First-principles data

Q: What does HSE06 give for interstitial O in orthorhombic Hf<sub>3</sub>O<sub>3</sub>N<sub>2</sub> (Cmcm, no. 63)?
A: The ε(-2/0) − E<sub>v</sub> is 1.79 eV and the E<sub>c</sub> − ε(-2/0) is 2.79 eV.

Task: estimate the r2SCAN with HSE06 band edges result for a Cd vacancy defect in monoclinic Ag<sub>2</sub>CdSiSe<sub>2</sub>S<sub>2</sub> (C2, no. 5).
Answer: ε(-2/0) − E<sub>v</sub> 0.52 eV and E<sub>c</sub> − ε(-2/0) 1.19 eV